| Formula | Space group | Method | Remark | Ba4AgP–Ba4AgAs mixing energy (P2/m endmembers as reference) [meV per atom] |
|---|---|---|---|---|
| monoclinic Ba8Ag2AsP | No. 12 | AM05 | doubtful: it includes the strain energy of another functional's geometry | 0.226 |